Computed values

crystal & functional & result \\
\hline
K$_{3}$Bi(0001) deposited on Cs$_{2}$ZrCl$_{6}$(111), fit 2 & r2SCAN+rVV10 with HSE06 band edges & valence band offset (K$_{3}$Bi relative to Cs$_{2}$ZrCl$_{6}$) 4.39 eV; conduction band offset (K$_{3}$Bi relative to Cs$_{2}$ZrCl$_{6}$) -0.359 eV \\
cubic GeTe(100) deposited on BaCu$_{2}$Se$_{2}$(100), fit 2 & r2SCAN+rVV10 with HSE06 band edges & valence band offset (GeTe relative to BaCu$_{2}$Se$_{2}$) 0.778 eV; conduction band offset (GeTe relative to BaCu$_{2}$Se$_{2}$) -0.630 eV \\